We ran r²SCAN on SrRhBi (No. 14) and found that its volume of the unit cell (Z = 4) is 332.2 Å³.
When NbRu₂Mo₃ (No. 38) is calculated with GGA-PBEsol, the cell volume is 181.2 Å³ and the number of atoms in the cell is 12.
We ran GGA-PBEsol on SrSn₂Sb₂ (No. 12) and found that its cell volume V (Z = 2) is 315.1 Å³.
We ran PET-OMAD-S+D3(BJ) (machine-learned potential) on HfS₂ (hafnium(IV) sulfide) (No. 187) and found that its volume of the unit cell is 185.7 Å³ and its number of formula units Z is 3.
We ran GGA-PBE on TaNbS₅ (No. 74) and found that its cell volume is 697.6 Å³ and its number of formula units Z is 4.
When CaRuCuSi₂ (No. 119) is calculated with GGA-PBEsol, the cell volume (Z = 2) is 160.1 Å³ and the volume per atom is 16.01 Å³.
When SrAu₄In₂ (No. 139) is calculated with PET-MAD-S 1.6 (machine-learned potential), the volume of the conventional unit cell is 301.8 Å³, the number of formula units Z is 2 and the volume per atom is 21.55 Å³.
When CuMg₂AlSe₄ (No. 121) is calculated with HSE, the unit-cell volume is 386.1 Å³ and the number of formula units Z is 2.
We ran HSE on cubic pyrochlore calcium pyroniobate and found that its unit cell volume is 1129 Å³, its number of formula units Z is 8 and its volume per atom is 12.83 Å³.
We ran GGA-PBEsol on Na₂HgSnSe₃S (No. 1) and found that its conventional cell volume (8 atoms) is 234.9 Å³.
We ran r²SCAN on AcPb₃ (No. 63) and found that its cell volume V is 546.6 Å³ and its number of formula units Z is 4.
When Ge2SSe (R-3m) is calculated with r²SCAN, the unit cell volume (hexagonal axes) is 250.4 Å³, the number of atoms in the cell is 12 and the volume per atom is 20.86 Å³.
When Co₂GeSi (No. 4) is calculated with MACE-MPA-0 (machine-learned potential), the conventional cell volume is 92.31 Å³, the number of formula units Z is 2 and the volume per atom is 11.54 Å³.
We ran optB88-vdW on Sn₄As₃ (No. 166) and found that its volume of the conventional unit cell (hexagonal axes) is 581.5 Å³, its number of atoms in the cell is 21 and its volume per atom is 27.69 Å³.
When Ba2Ag3In (Cm) is calculated with PET-OMat-S (machine-learned potential), the unit cell volume (Z = 2) is 363.6 Å³ and the volume per atom is 30.30 Å³.
We ran PET-OMat-S (machine-learned potential) on ZrO2 (P42/nmc) and found that its unit-cell volume (6 atoms) is 69.35 Å³.
When Zr4CN3 (Pm-3m) is calculated with SevenNet-0 (machine-learned potential), the cell volume V is 100.2 Å³ and the number of atoms in the cell is 8.
We ran PET-OMAD-S (machine-learned potential) on Y₂NbVSe₈ (No. 82) and found that its cell volume V is 592.6 Å³ and its number of atoms in the cell is 24.
When Sc₂RuGe₂ (No. 12) is calculated with r²SCAN, the cell volume V is 360.8 Å³ and the number of formula units Z is 4.
When TaMo₅ (No. 123) is calculated with r²SCAN, the unit cell volume (Z = 1) is 95.89 Å³.
When BaPtZn₃ (No. 107) is calculated with GGA-PBEsol, the cell volume V (10 atoms) is 206.4 Å³.
We ran GGA-PBE on HfVH₃ (No. 63) and found that its unit cell volume (20 atoms) is 174.0 Å³.
We ran r²SCAN+rVV10 on Sc₂Co₅NiB₄ (No. 65) and found that its conventional cell volume (24 atoms) is 239.9 Å³ and its volume per atom is 9.997 Å³.
When AlInO₃ (No. 161) is calculated with MACE-MPA-0+D3(BJ) (machine-learned potential), the volume of the conventional unit cell (hexagonal axes, 30 atoms) is 309.7 Å³.